Computed values

PET-OMAD-S (machine-learned potential) run on TiNbRu2 (space group Pmma) finished: cell volume V = 118.4 Å³, number of formula units Z = 2
r²SCAN run on Na₃Np₂TiS₆ (space group C2/m) finished: cell volume V (24 atoms) = 534.2 Å³